r²SCAN gives Tm3Mg2Al in P4/mmm a unit-cell volume (6 atoms) of 148.5 Å³.